Calculated properties

Bi12FeO20 in No. 23 by r2SCAN+U => vibrational entropy S_vib at T = 50 K 145 J/(mol K), vibrational entropy S_vib at T = 100 K 356 J/(mol K), vibrational entropy S_vib at T = 200 K 700 J/(mol K), vibrational entropy S_vib at T = 298 K 960 J/(mol K), vibrational entropy S_vib at T = 600 K 1482 J/(mol K), vibrational entropy S_vib at T = 1000 K 1888 J/(mol K)
Ge4Pd2Sc3 in No. 12 by DFT (r2SCAN) => hull distance 53 meV per atom, energy of cohesion 4.79 eV per atom, density of states at the Fermi level 0.33 per eV per atom, band value of the electronic specific heat coefficient 6.93 mJ/(mol K²), D_calc 6.58 g/cm3
NpRb3Sn2Te6 in No. 12 by r2SCAN+rVV10 => hull distance 51 meV per atom, energy of cohesion 3.34 eV per atom, density of states at the Fermi level 0.34 per eV per atom, band value of the electronic specific heat coefficient 9.7 mJ/(mol K²), D_calc 5.51 g/cm3, formation energy per atom including spin-orbit coupling -0.891 eV per atom
Au2CuZr in No. 59 by DFT (r2SCAN) => hull distance 46 meV per atom, energy of cohesion 4.55 eV per atom, density of states at the Fermi level 0.45 per eV per atom, band value of the electronic specific heat coefficient 4.24 mJ/(mol K²), D_calc 13.35 g/cm3, formation energy per atom including spin-orbit coupling -0.467 eV per atom
CSnTi2Zr in No. 123 by DFT (r2SCAN) => hull distance 97 meV per atom, energy of cohesion 5.85 eV per atom, density of states at the Fermi level 0.36 per eV per atom, band value of the electronic specific heat coefficient 4.25 mJ/(mol K²), D_calc 6.38 g/cm3, formation energy per atom including spin-orbit coupling -0.662 eV per atom
InPt2Sc in No. 63 by DFT (r2SCAN) => hull distance 33 meV per atom, energy of cohesion 5.44 eV per atom, density of states at the Fermi level 0.43 per eV per atom, band value of the electronic specific heat coefficient 4.08 mJ/(mol K²), D_calc 12.28 g/cm3, formation energy per atom including spin-orbit coupling -0.953 eV per atom
Ca5S4Se in No. 139 by DFT (r2SCAN) => lowest optical-branch frequency at the BZ center (negative for an imaginary mode) 67.97 1/cm, average linear thermal expansion coefficient at 300 K 12.97 10⁻⁶/K, mean Gruneisen parameter ⟨γ⟩ (300 K) 1.427, constant-pressure heat capacity (Cp) at 300 K 235.4 J/(mol K), absolute entropy at 298.15 K 298.0 J/(mol K)
Ga2Mn in No. 123 by DFT (r2SCAN) => vibrational entropy S_vib at T = 50 K 9.3 J/(mol K), vibrational entropy S_vib at T = 100 K 31.5 J/(mol K), vibrational entropy S_vib at T = 200 K 70.5 J/(mol K), vibrational entropy S_vib at T = 298 K 97.5 J/(mol K), vibrational entropy S_vib at T = 600 K 147.9 J/(mol K), vibrational entropy S_vib at T = 1000 K 185.7 J/(mol K)
Ca5Ge3O in I4/mcm by DFT (r2SCAN) => hull distance 99 meV per atom, energy of cohesion 3.97 eV per atom, density of states at the Fermi level 0.10 per eV per atom, band value of the electronic specific heat coefficient 2.16 mJ/(mol K²), D_calc 3.28 g/cm3
white tin (tin) (Sn) by DFT (r2SCAN) => vibrational entropy S_vib at T = 50 K 10.9 J/(mol K), vibrational entropy S_vib at T = 100 K 24.2 J/(mol K), vibrational entropy S_vib at T = 200 K 40.2 J/(mol K), vibrational entropy S_vib at T = 298 K 50.0 J/(mol K), vibrational entropy S_vib at T = 600 K 67.3 J/(mol K), vibrational entropy S_vib at T = 1000 K 80.0 J/(mol K); vs measured: standard entropy 51.18 J/(mol K) (298 K)
AuMn in No. 123 by DFT (r2SCAN) => hull distance 0.0 meV per atom, energy of cohesion 3.67 eV per atom, density of states at the Fermi level 0.34 per eV per atom, band value of the electronic specific heat coefficient 1.62 mJ/(mol K²), D_calc 12.71 g/cm3, formation energy per atom including spin-orbit coupling -0.362 eV per atom
MgIn2S4 in Fd-3m by DFT (r2SCAN) => vibrational entropy S_vib at T = 50 K 21.0 J/(mol K), vibrational entropy S_vib at T = 100 K 64.4 J/(mol K), vibrational entropy S_vib at T = 200 K 147.0 J/(mol K), vibrational entropy S_vib at T = 298 K 207.2 J/(mol K), vibrational entropy S_vib at T = 600 K 323.4 J/(mol K), vibrational entropy S_vib at T = 1000 K 410.9 J/(mol K)